| Compound | Space group | System | Method | Remark | Result |
|---|---|---|---|---|---|
| 1T-SnSeS | - | Sn vacancy defect (VSn), defect formation energy minimized over growth conditions | r2SCAN+rVV10 with HSE06 band edges | - | defect formation energy ΔH$_{D}$,q (q = -2, E$_{F}$ = E$_{V}$) 5.27 eV; defect formation energy ΔH$_{D}$,q (q = -3, E$_{F}$ = E$_{V}$) 7.31 eV |
| famatinite Ga$_{3}$AlAs$_{4}$ | - | - | r²SCAN | - | atomic volume 23 Å³/atom |
| lead titanate (100) [Pm$\bar{3}$m] grown on barium titanate (100) [P4mm] | - | - | r2SCAN+rVV10 with HSE06 band edges | - | VBO (PbTiO$_{3}$ relative to BaTiO$_{3}$) 0.669 eV; CBO (PbTiO$_{3}$ relative to BaTiO$_{3}$) 0.0913 eV |
| Nb$_{6}$C$_{3}$N | R3 | - | r²SCAN | - | G 121 GPa; Young's modulus (Y) 316 GPa; Poisson ratio (ν) 0.31; ρ 7.84 g/cm^3; inverse volume compressibility 272 GPa; universal anisotropy factor A$_{U}$ 0.15 |
| LaY$_{5}$In$_{6}$ | Immm | - | r²SCAN | - | phonon energy at which the cumulative resistivity at 77 K reaches 50% of its total 7.0 meV |
| FeSbO$_{2}$Cl | P1 | - | r2SCAN+U+rVV10 | - | m$_{h}$* (17° from c) 2.7 m0; hole effective mass at 14° from the normal to the ac plane 5.8 m0; hole effective mass at 22 degrees from the direction perpendicular to the bc plane 8.9 m0 |
| Sc$_{2}$HfZrAs$_{4}$ | P2/m | - | r²SCAN | - | CIE 1976 lightness 67; a* value -1; b* -4; CIELAB chroma 4 |
| MgMo6Te6 | C2/m | - | r2SCAN+rVV10 | - | principal component of the electric field gradient at the magnesium site -1.61 ×10²¹ V/m²; Mg quadrupolar asymmetry parameter η$_{Q}$ 0.35; magnitude of e²qQ/h at the Mg site 7.74 MHz; max. NQR freq. (Mg) 2.27 MHz |
| Rb$_{2}$CuCl$_{3}$ | Pnma | - | r²SCAN | - | self-trapped hole (STH) binding energy 0.61 eV; energy of the self-trapped hole level above the valence band maximum 1.42 eV |
| ferrous molybdate | P21/c, no. 14 | - | r2SCAN+U shifted to the HSE06 gap | - | index of refraction at 589 nm along a principal axis tilted 6° from a 2.23; n(589 nm) at 4° from the b axis 2.26; 589 nm index of refraction with vibration direction nearly normal to (001) 2.29 |
| Cu$_{3}$NbSe$_{2}$S$_{2}$ | Cmm2 | - | r²SCAN | - | hole Fröhlich mass 0.78 m0; Fröhlich effective mass for electrons 1.2 m0 |
| SrLa$_{2}$Ir | R3m | - | r²SCAN | - | minimum lanthanum–iridium bond distance d$_{min}$ 2.87 Å; shortest Sr–Sr distance 4.26 Å |
| Ba$_{3}$Lu$_{2}$TcO$_{9}$ | P$\bar{3}$m1 | - | r²SCAN | - | minimum technetium–oxygen bond distance d$_{min}$ 1.92 Å; minimum lutetium–oxygen bond distance d$_{min}$ 2.11 Å; minimum barium–oxygen bond distance d$_{min}$ 2.89 Å |
| Sr2YTaO6 | P21/c | interstitial H, in the growth that favours it most | r2SCAN with HSE06 band edges | - | defect formation energy at mid-gap 0.82 eV |
| Sc$_{2}$Pt$_{4}$GaSi | Amm2 | - | r²SCAN | - | theoretical SOC-corrected band gap 0.00 eV |
| Y3Zr2Zn3 | Immm | - | r²SCAN | - | n(Y 4d) per atom summed over filled states 2.5; DOS-weighted average of E − E$_{F}$ over occupied Y 4d states -1.69 eV; n(Zr 4d) per atom summed over filled states 3.2; DOS-weighted average of E − E$_{F}$ over occupied Zr 4d states -1.36 eV; n(Zn 3d) per atom summed over filled states 9.9; DOS-weighted average of E − E$_{F}$ over occupied Zn 3d states -7.25 eV |
| SrMnRuGe$_{2}$ | I$\bar{4}$m2 | - | r²SCAN | - | density of states at the Fermi level 0.39 per eV per atom |
| CoPtRuO$_{6}$ | P$\bar{3}$1c | - | r2SCAN+U | without LO-TO splitting | maximum zone-center phonon frequency (no LO-TO splitting) 620 cm-1 |
| Ca2CeVO6 | P21/c | - | r2SCAN+U | - | magnetic moment 0.0 μ_B/atom |
| Al$_{2}$W$_{3}$N$_{6}$ | P6$_{3}$22 | - | AFQMC on the volume (with the RPA's size correction) | - | bulk modulus K calculated with AFQMC 277 GPa; equilibrium volume V$_{0}$ from auxiliary-field QMC 9.66 Å³/atom; AFQMC volume correction -0.4 % |
| GaPbIO$_{6}$ | P312 | (0001)-plane biaxial strain: -0.5% | PBEsol | - | lowest ω$_{opt}$(Γ) (< 0 if imaginary) 80.84 cm-1; relative permittivity ε$_{r}$ (electronic contribution, averaged over directions) 4.669; zero-frequency electronic refractive index (directional average) 2.161 |
| HfCu$_{2}$Al$_{5}$ | I4/mmm | - | r²SCAN | - | abs. cross section per particle volume (small sphere in water, 400–700 nm) 10 μm²/μm³; abs. cross section per particle volume (small sphere in water, 700–1350 nm) 4.9 μm²/μm³ |
| Y$_{5}$PtAu$_{2}$ | Pbam | - | r²SCAN | - | Drude plasma frequency 2.25 eV; v$_{F}$,rms 2.39 ×10⁵ m/s; ρλ 26.5 ×10⁻¹⁶ Ω m²; minimum plasma energy ħω_p 1.62 eV; plasma frequency along the direction where it is highest 2.74 eV; ρ$_{0λ}$ along the best axis 22.0 ×10⁻¹⁶ Ω m² |
| ZrHfS$_{3}$Se | P3m1 | - | rVV10 | - | lowest ω$_{opt}$(Γ) (< 0 if imaginary) 25.81 cm-1 |
| TaNbZn | Cmmm | - | r²SCAN | - | mean interband ε″ (800–2500 nm) 46 |
| MnCl$_{2}$·2H$_{2}$O | C2/m | - | r2SCAN+U+rVV10 | - | mean Bader charge on manganese atoms 1.53 e; mean Bader charge on oxygen atoms -1.26 e; mean Bader charge on hydrogen atoms 0.62 e; mean Bader charge on chlorine atoms -0.75 e |
| AgLaO2 | R-3m | - | r²SCAN | - | lowest ω$_{opt}$(Γ) (< 0 if imaginary) 84.25 cm-1; relative permittivity ε$_{r}$ (electronic contribution, averaged over directions) 4.477; zero-frequency electronic refractive index (directional average) 2.116; birefringence Δn (n$_{e}$ − n$_{o}$) -0.060 |
| atokite (Pd$_{3}$Sn) | - | (001)-plane biaxial strain: +2.4% | PET-OMat-S (machine-learned potential) | - | lowest ω$_{opt}$(Γ) (< 0 if imaginary) 84.95 cm-1 |
| NaTlCu2Te2 | P-3m1 | - | PBEsol | - | atomic volume 25 Å³/atom |
| Fe$_{2}$PtO | C2 | - | r²SCAN | - | formation enthalpy -0.5 eV atom⁻¹ |
| Mg$_{3}$ZnO$_{4}$ | P$\bar{4}$3m | - | DD-r2SCANH | - | theoretical bandgap energy 6.0 eV |
| In$_{4}$As$_{3}$P | Cm | - | r²SCAN | - | lowest ω$_{opt}$(Γ) (< 0 if imaginary) 43.54 cm-1 |